First-principles data

| compound | symmetry | method | result |
|---|---|---|---|
| Ba₃NiO₄ | R-3c | r²SCAN | volume of the conventional unit cell (hexagonal axes, Z = 6) 884.8 Å³ |
| K₃VSi₂O₇ | Cmcm | PBE+U | volume of the conventional unit cell 742.6 Å³; number of formula units Z 4 |